First-principles data

| Compound | Symmetry | Method | Result |
|---|---|---|---|
| Rb<sub>2</sub>CuFeCl<sub>6</sub> | Fm-3m | r2SCAN+U | electrons per atom (filled shells, Cl 3p) 5.6; band centre from the valence band top (filled shells, Cl 3p) -3.16 eV |
| Tl2CeGeSe4 | P2/m | r2SCAN+rVV10 | electrons per atom (filled shells, Ge 4s) 1.9; band centre from the valence band top (filled shells, Ge 4s) -6.44 eV; electrons per atom (filled shells, Ge 4p) 1.8; electrons per atom (filled shells, Se 4p) 4.4; band centre from the valence band top (filled shells, Se 4p) -2.26 eV |
| EuCoGe<sub>3</sub> | I4mm | DFT-r2SCAN | electrons per atom (filled shells, Eu 5d) 2.0; band centre from the Fermi level (filled shells, Eu 5d) -3.72 eV; electrons per atom (filled shells, Eu 4f) 6.8; band centre from the Fermi level (filled shells, Eu 4f) -0.42 eV; electrons per atom (filled shells, Co 3d) 8.0; band centre from the Fermi level (filled shells, Co 3d) -1.74 eV |
| Ca<sub>4</sub>Ag<sub>2</sub>ZnIn | R-3m | DFT-r2SCAN | electrons per atom (filled shells, In 5p) 3.5; band centre from the Fermi level (filled shells, In 5p) -1.20 eV |